Calculated properties

Cs2LiScAt6 [Fm-3m] | r2SCAN+rVV10 | main component V_zz of the EFG tensor at Cs: 0.00 ×10²¹ V/m² | main component V_zz of the EFG tensor at Li: 0.00 ×10²¹ V/m² | main component V_zz of the EFG tensor at Sc: 0.00 ×10²¹ V/m² | main component V_zz of the EFG tensor at At: 50.5 ×10²¹ V/m² | quadrupole asymmetry parameter for astatine: 0.00
Rb2Pu3VO12 [C2/m] | r2SCAN+U | magnitude of the spin contribution to the oxygen magnetic moment in the presence of SOC: 0.10 μ_B | net spin moment with SOC: 6.72 μB per formula unit
Ag(001)/LiF(001) interface | r2SCAN+rVV10 with HSE06 band edges | φ_Bn: 5.93 eV
Pt₂Pd₂Ta₃ [Cmmm, No. 65] | r2SCAN meta-GGA | density of states at the Fermi level with spin-orbit coupling: 0.53 per eV per atom
Co₂Fe₃SnP₆O₂₄ [P1, No. 1] | r2SCAN+U | intraband plasma frequency: 0.34 eV | Fermi-surface rms average of v_F: 0.49 ×10⁵ m/s | product of resistivity and mean free path: 233 ×10⁻¹⁶ Ω m² | minimum plasma frequency: 0.18 eV | largest principal value of ω_p: 0.46 eV | ρ × λ (best axis): 135 ×10⁻¹⁶ Ω m²
DyNaS₂ [R3̄m, No. 166], under biaxial strain of +2% in the (112̄0) plane | MACE-MPA-0 (machine-learned potential) (remark: without LO-TO splitting) | highest phonon wavenumber at q = 0 (without LO–TO splitting): 258 cm^-1
La₄SbAsSe₂ [P2/m, No. 10] | r2SCAN+rVV10 | occupied Sb 5p band centre relative to E_F: -2.38 eV | number of 4s electrons per arsenic atom in filled states: 1.5 | occupied As 4s band centre relative to E_F: -10.55 eV | number of 4p electrons per arsenic atom in filled states: 3.8 | occupied As 4p band centre relative to E_F: -2.56 eV | number of 4p electrons per selenium atom in filled states: 4.5
tetragonal scheelite BiVO4 [I41/a], interstitial H | r2SCAN with HSE06 band edges | zero-phonon line energy E_ZPL for capture of a hole by the defect with charge 0: 2.43 eV | relaxation energy for hole capture in charge state 0: 0.86 eV | avg. phonon energy (h⁺ capture at q = 0): 76 meV | lower limit on the Huang–Rhys factor for hole capture by a center of charge 0: 11.3 | classical barrier for nonradiative hole capture in charge state 0: 0.71 eV | E_em (radiative h⁺ capture, initial charge 0): 1.57 eV